GaBN<sub>2</sub> in P-6m2 by rev-vdW-DF2 -> volume of the conventional unit cell 50.99 Å³, number of formula units Z 1
In<sub>2</sub>Al<sub>3</sub>P<sub>4</sub>Sb in R3m by SevenNet-l3i5 (machine-learned potential) -> conventional cell volume (hexagonal axes) 743.5 Å³, number of formula units Z 3
Mg2Ge in P63/mmc by SevenNet-0 (machine-learned potential) -> unit cell volume 118.1 Å³, number of formula units Z 2
In2Ti2O7 in Fd-3m by DFT-r2SCAN -> volume of the unit cell 983.0 Å³, number of formula units Z 8, volume per atom 11.17 Å³
TiMoS<sub>2</sub>Se<sub>2</sub> in P3m1 by GFN1-xTB (tight binding) (remark: doubtful: it relaxed to a cell whose proportions differ from the given one's by over 8%) -> volume of the conventional unit cell (6 atoms) 112.5 Å³, volume per atom 18.74 Å³
RbNaIn<sub>2</sub>Si<sub>2</sub> in P4mm by optB86b-vdW -> unit cell volume (6 atoms) 168.0 Å³, volume per atom 28.00 Å³
V<sub>2</sub>OSeI<sub>2</sub> in P4mm by SevenNet-0 (machine-learned potential) -> unit-cell volume (Z = 1) 167.0 Å³
BSeCl in Amm2 by r2SCAN+D3(BJ) -> unit cell volume 146.3 Å³, number of formula units Z 2
C<sub>5</sub>H<sub>5</sub>F<sub>3</sub>N<sub>2</sub>O<sub>3</sub> in P2<sub>1</sub>/c by r2SCAN+rVV10 -> unit-cell volume 685.4 Å³, number of formula units Z 4
Th<sub>2</sub>Si<sub>3</sub> in P6/mmm by DFT-r2SCAN -> unit cell volume (10 atoms) 232.5 Å³
RuZn3 in Pmmm by optB86b-vdW -> conventional cell volume 55.66 Å³, number of formula units Z 1
Ag<sub>2</sub>ZrSSe<sub>2</sub> in Cmc2<sub>1</sub> by DFT-PBEsol -> cell volume V (24 atoms) 574.5 Å³, volume per atom 23.94 Å³
Zr<sub>2</sub>Te<sub>5</sub> in C2/m by r2SCAN+rVV10 -> volume of the unit cell (28 atoms) 905.0 Å³, volume per atom 32.32 Å³
zinc-blende GaAs by SCAN -> conventional cell volume (Z = 4) 181.4 Å³, volume per atom 22.67 Å³
MoCo<sub>2</sub> in Fd-3m by DFT-PBEsol -> volume of the unit cell (24 atoms) 280.3 Å³, volume per atom 11.68 Å³
RbSn<sub>2</sub>P<sub>3</sub>O<sub>12</sub> in R-3 by DFT-PBEsol -> volume of the unit cell (hexagonal axes) 1459 Å³, number of formula units Z 6
Y<sub>3</sub>Ni<sub>4</sub>Pb<sub>4</sub> in Immm by MACE-MPA-0 (machine-learned potential) -> unit-cell volume 466.0 Å³, number of formula units Z 2, volume per atom 21.18 Å³
Sr<sub>5</sub>Sc<sub>12</sub>TeSe<sub>24</sub> in P-1 by HSEsol -> unit cell volume 1111 Å³, number of formula units Z 1
IrRuCu2Al4 in Cmm2 by r2SCAN+SOC -> unit cell volume 211.6 Å³, number of atoms in the cell 16
LiCuZnGeO<sub>4</sub> in Pc by DFT-r2SCAN -> volume of the conventional unit cell (16 atoms) 180.8 Å³
LiAl<sub>2</sub>C<sub>2</sub> in P-3m1 by DFT-PBE -> unit cell volume 56.00 Å³, number of formula units Z 1
MgNb<sub>2</sub>S<sub>6</sub> in C2/m by DFT-PBEsol -> volume of the unit cell (18 atoms) 449.9 Å³
GeSi<sub>4</sub>C in Cm by PET-MAD-S 1.6 (machine-learned potential) -> volume of the unit cell 200.4 Å³, number of formula units Z 2
ordered Zr<sub>0.5</sub>Ti<sub>0.5</sub>O<sub>2</sub> in C2/m by PET-OMAD-S (machine-learned potential) -> conventional cell volume (24 atoms) 317.2 Å³
ThFeB4 in Cmmm by PET-OMat-S (machine-learned potential) -> cell volume 249.6 Å³, number of atoms in the cell 24
CsErS<sub>2</sub> in R-3m by r2SCAN+rVV10 -> unit cell volume (hexagonal axes, 12 atoms) 335.0 Å³, volume per atom 27.92 Å³
Ba<sub>2</sub>GaO<sub>3</sub> in P-31m by DFT-r2SCAN -> unit cell volume 222.1 Å³, number of formula units Z 2
CuP2 in P21/c by DFT-r2SCAN -> cell volume V 191.5 Å³, number of atoms in the cell 12, volume per atom 15.96 Å³
TiNiFe<sub>2</sub>Ir<sub>2</sub>Al<sub>2</sub> in P-4m2 by WC (remark: not the ground state) -> cell volume V 101.5 Å³, number of atoms in the cell 8
Zn3BeS4 in P-43m by DFT-r2SCAN -> cell volume V (Z = 1) 145.5 Å³
Ag2PdCl6 in P-31m by r2SCAN+rVV10 -> volume of the unit cell (Z = 1) 193.9 Å³
Au<sub>4</sub>Zn<sub>2</sub>In in R-3m by DFT-r2SCAN -> cell volume (hexagonal axes) 383.0 Å³, number of atoms in the cell 21, volume per atom 18.24 Å³